Calculated properties

According to GW (G₀W₀@r²SCAN), Pb2O(SeO4) (space group C2/m) has a theoretical minimum vertical gap between the valence and conduction bands of 4.82 eV, a quasiparticle weight at the valence band maximum of 0.78, a QP renormalization factor Z<sub>CBM</sub> of 0.83, a bandgap calculated with spin–orbit coupling (SOC) of 4.43 eV and a theoretical smallest same-k valence-to-conduction gap with SOC of 4.74 eV. According to r²SCAN, with independent particles, Ba<sub>2</sub>Ta<sub>5</sub>Nb<sub>10</sub>O<sub>32</sub> (space group R3) (gap: own, wavelength: 248, period: 100, width: 30, height: 150) has an optical constant n of the film at a wavelength of 248 nm of 2.99 and an imaginary refractive index k of the film at 248 nm of 1.40. According to r²SCAN+rVV10, C<sub>14</sub>H<sub>12</sub>ClNO<sub>3</sub> (space group P-1) has an energy above the hull (EAH) of 246 meV per atom, a cohesive energy of 5.08 eV per atom and a density ρ of 1.57 g/cm3. According to r²SCAN, Ti<sub>2</sub>RuIr (space group P4/mmm) has a N(E<sub>F</sub>) of 0.72 per eV per atom. At the r²SCAN level, the (100) surface of PdSO3 (space group P21/m) (remark: on (100), next to Pd) shows a r2SCAN H<sub>2</sub>(g) dissociative chemisorption barrier of 1.325 eV, a r2SCAN dissociative adsorption energy of H<sub>2</sub> (adjacent fragments) of 1.19 eV and an E<sub>TS</sub>(H<sub>2</sub> dissociation, r²SCAN) of 1.33 eV. According to r²SCAN+U, FeVAsO<sub>6</sub> (space group P4<sub>2</sub>nm) has a stiffness matrix element C<sub>11</sub> of 321 GPa, a stiffness matrix element C<sub>12</sub> of 191 GPa, a stiffness matrix element C<sub>13</sub> of 173 GPa, a stiffness matrix element C<sub>33</sub> of 453 GPa, a stiffness matrix element C<sub>44</sub> of 132 GPa and a stiffness matrix element C<sub>66</sub> of 230 GPa. At the r²SCAN+rVV10 level, Cs<sub>5</sub>SnAs<sub>2</sub>P (space group P2<sub>1</sub>/c) shows a κ<sub>lat</sub> along the a axis at room temperature from the phonon Boltzmann equation in r2SCAN of 0.33 W/mK, a b-axis κ<sub>l</sub> at room temperature obtained by solving the BTE with the r²SCAN functional of 0.34 W/mK, a r2SCAN BTE lattice thermal conductivity along c at room temperature of 0.34 W/mK, a phonon MFP at 50% of cumulative κ<sub>L</sub> at room temperature from the Boltzmann transport equation with r2SCAN of 17.1 nm, a mean κ<sub>lat</sub> at room temperature with no phonon–isotope scattering (r2SCAN phonon BTE) of 0.34 W/mK and a four-phonon scattering rate of heat-carrying phonons normalized to their total rate at room temperature (Boltzmann equation, r2SCAN functional) of 9.8 %. At the r²SCAN level, Ti<sub>2</sub>S<sub>3</sub> (dititanium trisulfide) (space group R-3) shows a bulk modulus K of 85 GPa. According to r²SCAN+rVV10, Bi<sub>4</sub>As<sub>3</sub>S (space group Pm) has a S-site V<sub>zz</sub> of -2.93 ×10²¹ V/m², a η<sub>Q</sub>(S) of 0.17, an absolute value of the nuclear quadrupole coupling constant of sulfur of 4.92 MHz and a highest zero-field quadrupole resonance frequency of the S nuclei of 2.47 MHz. At the PET-OMat-S (machine-learned potential) level, Zn<sub>2</sub>Si (space group Fm-3m) shows an isotropic Poisson ratio (VRH) of 0.394, a polycrystalline longitudinal sound velocity of 4.197 km/s, a transverse wave speed c<sub>T</sub> in a polycrystalline solid of 1.756 km/s and a Θ<sub>D</sub> (elastic) of 229.1 K. At the r²SCAN level, SnSi<sub>5</sub>C<sub>6</sub> (space group Pmm2) shows a harmonic mean of the directional hole effective masses of 0.589 m_0, a modulus of rigidity (Hill average) of 176.2 GPa, a Hill-averaged Young's modulus of 412.4 GPa, an isotropic Poisson ratio (VRH) of 0.171 and an empirical Vickers hardness estimate of 26.60 GPa. At the r²SCAN+U level, inverse spinel nickel manganite (space group Imma) (T/K = 600) shows a lattice thermal conductivity of 8.9 W/mK, a phonon thermal conductivity of the isotopically pure crystal of 8.9 W/mK, a lattice thermal conductivity at a grain size of 100 nm of 6.2 W/mK, a phonon thermal diffusivity of 2.5 mm²/s, a C<sub>V</sub> per unit volume of 3.63 MJ/(m³ K) and a heat-capacity-weighted anharmonic phonon linewidth as a percentage of frequency of 2.1. According to r²SCAN+rVV10, AgSbBr<sub>4</sub> (space group C2/c) has a hole effective mass at 4° from the normal to the ab plane of 0.28 m_0, a m*<sub>h</sub>,b of 0.85 m_0 and an effective hole mass along a direction 4° from the a axis of 2.5 m_0. According to HSE06, Al on B's site in CaAlO(BO3) (space group Ccc2) has a charge-state transition level (+/2+) referenced to the VBM of 0.57 eV, a charge-state transition level (+/2+) under the CBM of 6.02 eV, a charge-state transition level (0/+) referenced to the VBM of 0.62 eV, a charge-state transition level (0/+) under the CBM of 5.96 eV, a charge-state transition level (−/0) referenced to the VBM of 6.37 eV and a charge-state transition level (−/0) under the CBM of 0.21 eV. At the HSE06 level, SrAg<sub>2</sub>Sn<sub>3</sub> (space group P6/mmm) shows a wavenumber of the lowest-lying optical phonon at the Brillouin zone centre (negative if imaginary) of 29.74 cm^-1. According to r²SCAN+rVV10, Bi<sub>3</sub>SbSe<sub>6</sub> (space group P2<sub>1</sub>/m) has an energy above the hull (EAH) of 24 meV per atom, a cohesive energy of 3.04 eV per atom, a density ρ of 6.94 g/cm3 and a heat of formation with spin-orbit effects included of -0.297 eV per atom. According to r²SCAN, LaNi<sub>2</sub>In<sub>5</sub> (space group Immm) has a N(E<sub>F</sub>) of 0.35 per eV per atom. At the r²SCAN+U+rVV10 level, K<sub>2</sub>CdNiCl<sub>6</sub> (space group R-3m) shows an average partial charge on potassium by Bader partitioning of 0.90 e, an average partial charge on cadmium by Bader partitioning of 1.22 e, an average partial charge on nickel by Bader partitioning of 1.17 e and an average partial charge on chlorine by Bader partitioning of -0.70 e. According to MACE-MPA-0 (machine-learned potential), Ta<sub>3</sub>Co<sub>2</sub>Mo<sub>4</sub> (space group P-3m1) has a volume per atom of 15.5 Å3/atom. At the r²SCAN level, Ba<sub>2</sub>MgGa<sub>4</sub>Sn<sub>3</sub> (space group P-4m2) shows a plasma frequency ω<sub>p</sub> of 4.21 eV, an rms electron group velocity at E<sub>F</sub> of 7.66 ×10⁵ m/s, a ρλ of 23.1 ×10⁻¹⁶ Ω m², a smallest principal plasma frequency of 1.18 eV, a largest principal plasma frequency of 5.09 eV and a resistivity–mean free path product along the best axis of 16.0 ×10⁻¹⁶ Ω m². According to HSE06 with spin–orbit coupling, holes in Pb9TiO11 (space group P4) has a Seebeck coefficient (1e+18 cm⁻³ doping, 600 K) of 683 uV/K, a Seebeck coefficient (1e+19 cm⁻³ doping, 600 K) of 485 uV/K, a Seebeck coefficient (1e+20 cm⁻³ doping, 600 K) of 288 uV/K and a Seebeck coefficient (1e+21 cm⁻³ doping, 600 K) of 98 uV/K. At the r²SCAN+SOC level, LuGe (lutetium monogermanide) (space group Cmcm) shows a density of states within about 0.2 eV of the Fermi energy of 0.404 states/eV per atom and an avg. Fermi velocity v<sub>F</sub> of 5.607 10⁵ m/s. At the r²SCAN level, rhombohedral Lu<sub>6</sub>MoO<sub>12</sub> shows a volume per atom of 12.7 Å3/atom. According to the RPA on a reaction (on r²SCAN's orbitals), CaGeTe<sub>2</sub> (space group R-3m) (reaction: release_Te) has a ΔE<sub>RPA</sub> for decomposition releasing Te(s) of -0.45 eV per Te atom. According to r²SCAN, Ag2TeS3 (space group Cc) (remark: without LO-TO splitting) has a maximum zone-center phonon frequency (no LO-TO splitting) of 364 cm^-1. At the WC level, NiAlPb (space group F-43m) (remark: without LO-TO splitting) shows a maximum zone-center phonon frequency (no LO-TO splitting) of 221 cm^-1. According to r²SCAN, LaNb3O9 (space group Pnma) has an E<sub>form</sub> of -3.10 eV per atom. According to r²SCAN+rVV10, C<sub>12</sub>H<sub>14</sub>N<sub>4</sub>O<sub>4</sub> (space group P-1) has a carbon 2p occupation number per atom of 2.8, a band center ε_2p − E<sub>VBM</sub> of occupied C states of -4.86 eV, a hydrogen 1s occupation number per atom of 0.7, a band center ε_1s − E<sub>VBM</sub> of occupied H states of -5.15 eV, an oxygen 2p occupation number per atom of 4.4 and a band center ε_2p − E<sub>VBM</sub> of occupied O states of -3.84 eV. At the r²SCAN+rVV10 level, C<sub>18</sub>H<sub>26</sub>N<sub>2</sub>O<sub>10</sub>P<sub>2</sub> (space group P-1) shows a mean Bader basin volume V<sub>Bader</sub> of C of 9.4 Å3, a mean Bader basin volume V<sub>Bader</sub> of H of 4.8 Å3, a mean Bader basin volume V<sub>Bader</sub> of P of 3.5 Å3, a mean Bader basin volume V<sub>Bader</sub> of O of 17.6 Å3 and a mean Bader basin volume V<sub>Bader</sub> of N of 13.1 Å3. At the mBEEF level, a neutral P vacancy (site 4 of 4) in In5Ga2P4As3 (space group Cm) (42-atom cell) shows a theoretical occupied-unoccupied gap of 0.000 eV. At the r²SCAN+rVV10 level, C10H16Cu3N10Zn (space group P-1) shows a stiffness matrix element C<sub>45</sub> of 0.1 GPa, a stiffness matrix element C<sub>46</sub> of 0.5 GPa and a stiffness matrix element C<sub>56</sub> of 1.8 GPa. According to HSE06, BaMgGe (space group P6<sub>3</sub>/mmc) has a theoretical electronic band gap of 0.25 eV.